Calculated properties

BiAtCl2 (C2/m) by HSE → calculated E$_{g}$ (monolayer) 3.35 eV
BiSbTe$_{3}$ (P2/m) by r²SCAN+rVV10 → calculated E$_{g}$ (monolayer) 1.04 eV, calculated minimum direct band gap of the monolayer 1.16 eV, calculated monolayer bandgap with SOC 0.39 eV
TlSbO$_{3}$ (P$\bar{3}$1c) by HSE → calculated E$_{g}$ (monolayer) 4.09 eV
ScIBr$_{2}$ (C2/m) by HSE → calculated E$_{g}$ (monolayer) 3.79 eV
FeCoS$_{2}$ (Aem2) by HSE → calculated E$_{g}$ (monolayer) 1.99 eV